[Boltzmann equation in the hybrid HSE06] ordered Zr0.5Ti0.5O2 (#18): fractional contribution of the wave-like channel to κph at room temperature (BTE, HSE06 force constants) = 20.45 %, max/min LTC anisotropy at room temperature (DFT-HSE06 + BTE) = 1.54, min. principal κL (300 K, BTE, HSE06) = 2.77 W m-1 K-1, average fractional linewidth Γ/ω at room temperature from the HSE06 phonon BTE = 4.74 %, average κL at room temperature (HSE06, BTE) = 3.62 W m-1 K-1, orientation-averaged phonon thermal conductivity at room temperature for a crystallite size of 20 nm, calculated with the HSE06 hybrid functional = 2.28 W m-1 K-1
[Boltzmann equation in the hybrid HSE06] Sc2Se3 (Fddd): fractional contribution of the wave-like channel to κph at room temperature (BTE, HSE06 force constants) = 6.19 %, max/min LTC anisotropy at room temperature (DFT-HSE06 + BTE) = 1.10, smallest principal value of the lattice thermal conductivity tensor at room temperature (HSE06) = 3.82 W m-1 K-1, average fractional linewidth Γ/ω at room temperature from the HSE06 phonon BTE = 1.44 %, average κL at room temperature (HSE06, BTE) = 4.02 W m-1 K-1